- Ba2InSn3 (Cm): r2SCAN meta-GGA ⟨V_Bader⟩(Ba) 30.8 Å3, ⟨V_Bader⟩(In) 35.2 Å3, ⟨V_Bader⟩(Sn) 39.3 Å3
- YScBrCl2 (C2/m): r2SCAN+rVV10 closest Sc–Cl contact distance 2.62 Å, closest Y–Cl contact distance 2.68 Å, closest Sc–Br contact distance 2.78 Å
- K5CuO4 (C2/m): DFT (PBEsol) CBM effective mass 5.14 mₑ
- C7H5MgNO5 (P21/c): r2SCAN+rVV10 G 15.3 GPa, E 40.0 GPa, transverse contraction ratio 0.30, mass per unit volume 1.89 g/cc, modulus of hydrostatic compression 26.7 GPa, elastic anisotropy index Aᵁ 3.0
- PbZn5S4Se2 (P3m1): TPSS (remark: doubtful: it includes the strain energy of another functional's geometry) E_f -0.65 eV/atom
- CsYHf2O6 (P-31m): r2SCAN0 computed band gap 6.94 eV
- Sc3CoAg2 (P4/mmm): PET-OMat-S (machine-learned potential) (remark: without LO-TO splitting) highest phonon wavenumber at q = 0 (without LO–TO splitting) 255 cm⁻¹
- Ag2S (P1), spin polarisation off: r2SCAN+rVV10 E_f -0.07 eV/atom [experimental value: Ag2S (α, orthorhombic, P21/c): formation enthalpy = -32.6 kJ/mol (298 K)]
- Os3Lu/a-SiO2 stack: r2SCAN meta-GGA (remark: a learned potential made the glass) effective work function (EWF) 3.67 eV, separated-electrode WF 2.94 eV, W_sep (unrelaxed) 1.88 J m⁻²
- CuSnO2 (Imma): HSE06+D3 (remark: not the ground state) mass per unit volume 5.164 g/cc, average nearest-neighbor distance 2.009 Å, length of lattice vector a 5.354 Å, cell parameter along the b axis 5.422 Å, lattice constant c 9.493 Å, Cu-site bond length averaged over the 4 nearest neighbours 1.939 Å
- Cs2CeAg2Se4 (C2/m): r2SCAN+rVV10 energy separation ΔE to the next valence band 0.24 eV
- C12H9FN2O (Cc): r2SCAN+rVV10 average volume per atom 9.8 Å³ per atom
- SbN2F5 (Immm): r2SCAN+rVV10 G 10.0 GPa, E 25.1 GPa, transverse contraction ratio 0.26, mass per unit volume 3.12 g/cc, modulus of hydrostatic compression 9.6 GPa, elastic anisotropy index Aᵁ 12
- ZrCuSn2 (P4/nmm): r2SCAN meta-GGA temperature coefficient of resistivity at 300 K 0.35 % per K, 77 K resistivity 5.4 micro-ohm cm, lowest 8 nm nanowire resistivity among the three axes at 300 K 43 micro-ohm cm, 300 K current-weighted mean free path of conduction electrons 5.7 nm, Drude relaxation time at 300 K 8.4 fs, electronic thermal conductivity from the Wiedemann–Franz law at 300 K 25 W/mK
- ZnGa2 (P-3m1): r2SCAN+rVV10 E_f 0.09 eV/atom
- KPdU2S4 (Cmcm): r2SCAN meta-GGA closest Pd–S contact distance 2.44 Å, closest U–S contact distance 2.73 Å, closest K–S contact distance 3.10 Å